Q: What does r²SCAN give for AlWB MAB phase?
A: The cell volume V (12 atoms) is 138.4 Å³ and the volume per atom is 11.53 Å³.

Task: estimate the PET-OMat-S (machine-learned potential) result for FeCoNi (P3m1).
Answer: unit cell volume 33.26 Å³ and number of atoms in the cell 3

Q: What does r²SCAN give for Mo$_{2}$Cr$_{3}$O$_{12}$ (Pbcn)?
A: The unit cell volume is 862.2 Å³, the number of formula units Z is 4 and the volume per atom is 12.68 Å³.

Q: What does r²SCAN give for Ge2Sb2O (Cmc21)?
A: The unit-cell volume (Z = 4) is 515.2 Å³ and the volume per atom is 25.76 Å³.

Task: estimate the r²SCAN result for SnTh$_{2}$S$_{5}$ (Pnma).
Answer: unit cell volume 746.9 Å³, number of atoms in the cell 32 and volume per atom 23.34 Å³

Q: What does rev-vdW-DF2 give for Ta$_{3}$Te$_{2}$ (I4/mmm)?
A: The unit cell volume is 223.5 Å³ and the number of atoms in the cell is 10.

Task: estimate the HISS result for Ca2Cu2SiGe (P-6m2) (remark: doubtful: it relaxed to a cell whose proportions differ from the given one's by over 8%).
Answer: unit cell volume 125.3 Å³, number of formula units Z 1 and volume per atom 20.89 Å³

Q: What does PET-OMat-S (machine-learned potential) give for W6IrAl (Pm-3)?
A: The unit cell volume (8 atoms) is 126.1 Å³.

Task: estimate the r²SCAN result for AlAuSe$_{2}$ (C2).
Answer: cell volume V 193.1 Å³ and number of formula units Z 2

Q: What does vdW-DF-C09 give for Au$_{4}$Cs$_{6}$BrCl (I4/mmm)?
A: The unit-cell volume is 834.9 Å³ and the number of formula units Z is 2.

Q: What does r²SCAN give for MoTa (Amm2)?
A: The cell volume V (16 atoms) is 266.6 Å³.

Q: What does WC give for Tl$_{2}$Mg$_{6}$N (Fm-3m)?
A: The volume of the conventional unit cell is 706.4 Å³ and the number of atoms in the cell is 36.